Simulation summary

| crystal | symmetry | theory | result |
|---|---|---|---|
| orthorhombic zinc titanium nitride (ZnTiN2) | #33 | r2SCAN | volume of the unit cell 191.4 Å³; number of atoms in the cell 16 |
| monoclinic ordered Hg0.5Zn0.5Se | #8 | Stillinger-Weber (force field) | conventional cell volume 202.2 Å³; number of atoms in the cell 8 |
| tetragonal Cs3Ba2Ca8Ge4As2 | #139 | r2SCAN+rVV10 | volume of the conventional unit cell 1367 Å³; number of formula units Z 2; volume per atom 35.98 Å³ |
| tetragonal chromium antimonate (CrSbO4) | #109 | r2SCAN+U | cell volume (Z = 4) 259.9 Å³ |
| YPdCdGe2 | F222 | r2SCAN | conventional cell volume 388.7 Å³; number of atoms in the cell 20 |
| rhombohedral Zr-V-Cu compound Zr2V3Cu | #166 | r2SCAN | volume of the conventional unit cell (hexagonal axes, 18 atoms) 291.0 Å³ |
| LaBiRuAlO6 | R3 | r2SCAN | unit cell volume (hexagonal axes) 350.8 Å³; number of atoms in the cell 30; volume per atom 11.69 Å³ |
| orthorhombic In7P3AsSb3 | #44 | PBEsol | unit cell volume 663.2 Å³; number of formula units Z 2 |